First-principles data

hybrid DFT (HSE06) predicts that tetragonal CdHg4Se5 [I-4] has a formation enthalpy of -0.39 eV atom⁻¹.

DFT (PBEsol) gives CsLuAu2Sb2 [P63/mmc] a formation enthalpy of -0.65 eV atom⁻¹.

optB86b-vdW gives ScSe2S [Cmcm] a formation enthalpy of -1.17 eV atom⁻¹.

DFT (r2SCAN) gives orthorhombic KNb3O6(TeO3)2 [Pbcm] a formation enthalpy of -2.28 eV atom⁻¹.